r2SCAN with HSE06 band edges run on Ga3O3(PO4) (space group R3m), N on O's site, site 3a at 0 0 0.82, in the growth that favours it most finished: formation energy (E_F = E_g/2) = 2.03 eV
r2SCAN with HSE06 band edges run on sinnerite (Cu6As4S9), S self-interstitial, under the most favorable growth conditions for the defect (remark: further charges may be stable) finished: formation energy (E_F = E_g/2) = 1.72 eV
r2SCAN with HSE06 band edges run on Cu2BeSiSe4 (space group I-42m, tetragonal), Cu vacancy, under the most favorable growth conditions for the defect finished: formation energy (E_F = E_g/2) = -0.18 eV
r2SCAN with HSE06 band edges run on BaSi4O9 (space group P321), Ba vacancy, in the growth that favours it most (remark: further charges may be stable) finished: formation energy (E_F = E_g/2) = 1.36 eV
r2SCAN with HSE06 band edges run on RbAg3S2 (space group C2/m, monoclinic), Cl atom occupying a S lattice site, 4i site at (0.48, 0, 0.77), under the growth conditions most favorable for the defect finished: formation energy (E_F = E_g/2) = 1.14 eV
r2SCAN+rVV10 with HSE06 band edges run on Ag2CdSnSe2S2 (space group Fmm2), F on Se's site, in the growth that favours it most (remark: further charges may be stable) finished: formation energy (E_F = E_g/2) = 1.08 eV
r2SCAN with HSE06 band edges run on BeSiAsP (space group I2_12_12_1, orthorhombic), P vacancy, under the most favorable growth conditions for the defect finished: formation energy (E_F = E_g/2) = 2.54 eV
r2SCAN with HSE06 band edges run on SrMgB2O5 (space group P2_1/c, monoclinic), Sr vacancy, under the most favorable growth conditions for the defect (remark: further charges may be stable) finished: formation energy (E_F = E_g/2) = 1.14 eV
r2SCAN with HSE06 band edges run on ordered Ga0.25Al0.75As (space group P-43m, cubic), As antisite on the Ga site, under the most favorable growth conditions for the defect finished: formation energy (E_F = E_g/2) = 1.48 eV
r2SCAN+rVV10 with HSE06 band edges run on RbGe3As3 (space group Pnma, orthorhombic), interstitial H, under the most favorable growth conditions for the defect (remark: further charges may be stable) finished: formation energy (E_F = E_g/2) = 1.14 eV
r2SCAN with HSE06 band edges run on BaZnF4 (barium zinc fluoride) (space group Cmc2_1, orthorhombic), Li atom occupying a Zn lattice site, under the most favorable growth conditions for the defect (remark: further charges may be stable) finished: formation energy (E_F = E_g/2) = -1.33 eV
r2SCAN+rVV10 with HSE06 band edges run on ordered Hg0.25Zn0.75Te (space group Pmn2_1, orthorhombic), Zn self-interstitial, under the most favorable growth conditions for the defect (remark: further charges may be stable) finished: formation energy (E_F = E_g/2) = 2.43 eV
r2SCAN with HSE06 band edges run on ErCuS2 (space group Pnma, orthorhombic), Mg atom occupying an Er lattice site, under the most favorable growth conditions for the defect (remark: further charges may be stable) finished: formation energy (E_F = E_g/2) = -0.05 eV
r2SCAN+rVV10 with HSE06 band edges run on As2Se3 (arsenic selenide) (space group Pnma, orthorhombic), Se antisite on the As site, 4c site at fractional coordinates (0.37, 0.25, 0.96), growth optimized for forming this defect (remark: The perfect crystal gains by a distortion that a defect or a carrier set off in another calculation, so it is probably unstable at 0 K, and these numbers are for the undistorted form) finished: formation energy (E_F = E_g/2) = 0.96 eV
r2SCAN+rVV10 with HSE06 band edges run on Au(SeO3)Cl (space group P-1), interstitial Li, in equilibrium with the phases into which the crystal would decompose (remark: further charges may be stable) finished: formation energy (E_F = E_g/2) = 0.44 eV
r2SCAN with HSE06 band edges run on Zn3BeSe4 (space group I-42m, tetragonal), Be vacancy, under the most favorable growth conditions for the defect finished: formation energy (E_F = E_g/2) = 0.60 eV